{"formula": "orthorhombic YF₃", "case": "Mg_{Y} defect", "xc": "r2SCAN with HSE06 band edges", "remark": "further charges may be stable", "acceptor level (0/-) above Ev [eV]": 2.59, "acceptor level (0/-) below Ec [eV]": 7.67}
{"formula": "Bi3In5O12", "sg": "Ia-3d", "xc": "r2SCAN shifted to the HSE06 gap+SOC", "E_onset (direct absorption, α = 10/μm) [eV]": 3.68, "α at 589 nm (direct transitions only) [per μm]": 0.00, "ideal solar cell efficiency for a 0.5 μm thick absorber with direct absorption only [%]": 1.5}
{"formula": "Ce₄PaO₁₀", "sg": "I4/m, no. 87", "xc": "HSE06", "calculated smallest direct band-gap energy Eg,dir [eV]": 0.25}
{"formula": "Zn₀.₂₅Mg₀.₇₅GeP₂", "sg": "I-42d, no. 122", "case": "random solid solution", "xc": "r2SCAN", "avg. NN spacing (Zn–P) [angstrom]": 2.41, "avg. NN spacing (Mg–P) [angstrom]": 2.52}